Crystal	Symmetry	Method	Result
Y2MnCo3Ge4	P-4m2	r²SCAN	ΔE<sub>hull</sub> 58 meV atom⁻¹; E<sub>coh</sub> per atom 4.62 eV per atom; total density of states (TDOS) at E<sub>F</sub> 0.53 per eV per atom; bare Sommerfeld coefficient 12.5 mJ/(mol K²); mass density 7.12 g cm⁻³
La1 Pt2 Y1	Amm2, no. 38	r²SCAN	ΔE<sub>hull</sub> 21 meV atom⁻¹; E<sub>coh</sub> per atom 6.14 eV per atom; total density of states (TDOS) at E<sub>F</sub> 0.64 per eV per atom; bare Sommerfeld coefficient 6.00 mJ/(mol K²); mass density 10.83 g cm⁻³; ΔE<sub>f</sub> with SOC -1.255 eV per atom